CrSi2 (space group P6422); DFT (LDA) (remark: doubtful: it includes the strain energy of another functional's geometry); formation energy -0.39 eV per atom [experimental value: formation enthalpy = -24 kcal/mol (C40)]
LiYS2 (space group I41/amd, tetragonal); DFT (LDA); formation energy -2.02 eV per atom
Fe5RhAl6 (space group Cmmm, orthorhombic); DFT-r2SCAN; formation energy -0.36 eV per atom
Pt2Cu (space group P-3m1); r2SCAN+rVV10; formation energy -0.12 eV per atom
Ni2PtCo (space group P4/mmm, tetragonal); DFT-HSE06 (remark: doubtful: the cell isn't fully relaxed); formation energy -0.35 eV per atom
AlTi3N5 (space group Cmcm, orthorhombic); DFT-r2SCAN; formation energy -1.55 eV per atom
Pd2AuO4 (space group I41/a, tetragonal); DFT-r2SCAN; formation energy -0.43 eV per atom
PtGaSn (space group F-43m, cubic); DFT-r2SCAN; formation energy -0.54 eV per atom